Formula, Space group, Functional, Remark, Result
Mg3Ni12W, No. 123, EAM (force field), doubtful: it relaxed to a cell whose proportions differ from the given one's by over 8%, unit cell volume (16 atoms) 223.9 Å³; volume per atom 13.99 Å³
AgBiSeTe, No. 160, MACE-MPA-0 (machine-learned potential), -, "conventional cell volume (hexagonal axes, Z = 3) 408.8 Å³"
GeNiPdSi, No. 31, TPSS, -, volume of the conventional unit cell (8 atoms) 112.6 Å³
Au2BiCu, No. 123, r2SCAN, -, volume of the conventional unit cell 76.90 Å³; number of atoms in the cell 4
InV3, No. 194, HISS, -, conventional cell volume 121.4 Å³; number of formula units Z 2
AgAu2Ni, No. 216, optB88-vdW, -, unit-cell volume (16 atoms) 258.2 Å³; volume per atom 16.14 Å³
BiK2Li, No. 63, optPBE-vdW, -, unit-cell volume 600.6 Å³; number of atoms in the cell 16
Nb2V, No. 164, optB88-vdW, -, conventional cell volume (3 atoms) 49.85 Å³
As2PY3, No. 12, PET-OMAD-S (machine-learned potential), -, cell volume V (12 atoms) 278.3 Å³; volume per atom 23.19 Å³
K2PtSe2, Immm, PBEsol, -, volume of the unit cell 262.4 Å³; number of formula units Z 2
Al2LiAgO4, P-6m2, r2SCAN, -, cell volume (Z = 1) 82.85 Å³
CdO3Si, No. 44, PBEsol, -, unit cell volume 195.2 Å³; number of formula units Z 4; volume per atom 9.760 Å³